DFT results

Calculations on Np₃TlCs₄O₁₂ in #229 with r²SCAN yield a total magnetic moment of 0.00 μB per formula unit.

With HSE06+D3, we obtain for Al₂BiS₄ in #126 a total magnetic moment of 0.00 μB per formula unit.

With r²SCAN, we obtain for Fe2SiB2 in Cmmm a total magnetic moment of 2.66 μB per formula unit.

Calculations on L12 AlFe₃ with r²SCAN yield a total magnetic moment of 7.21 μB per formula unit.

With GGA-PBEsol, we obtain for Ga₆Mn₅ in #71 (remark: another spin order may be lower) a total magnetic moment of 11.61 μB per formula unit.

Calculations on SrO₃ in #41 with HSE yield a total magnetic moment of 0.00 μB per formula unit.

With r²SCAN, we obtain for LaIrP in I41md a total magnetic moment of 0.00 μB per formula unit.

With r²SCAN+U, we obtain for NiO(OH) in P21/m a total magnetic moment of 1.0 μB per formula unit.

Calculations on RbOCN in #129 with r²SCAN yield a total magnetic moment of 0.00 μB per formula unit.

Calculations on InCd₂Y in #225 with r²SCAN yield a total magnetic moment of 0.00 μB per formula unit.

Calculations on Pt₃FeB₄ in #8 with PW91 yield a total magnetic moment of 0.31 μB per formula unit.

Calculations on V₅Li₃O₈ in #12 with r²SCAN+U yield a total magnetic moment of 2.00 μB per formula unit.

With BEEF-vdW, we obtain for Ti₂MoHf₂S₅Se₅ in #8 (remark: another spin order may be lower) a total magnetic moment of 1.68 μB per formula unit.

Calculations on TiPtYTe₅ in #36 with r²SCAN+rVV10 yield a total magnetic moment of 0.00 μB per formula unit.

With r²SCAN, we obtain for Al₂Ni₃Co₂ in #12 (remark: another spin order may be lower) a total magnetic moment of 4.09 μB per formula unit.

Calculations on CrMnMoO₆ in #149 with SCAN+rVV10 (remark: not the ground state) yield a total magnetic moment of 7.00 μB per formula unit.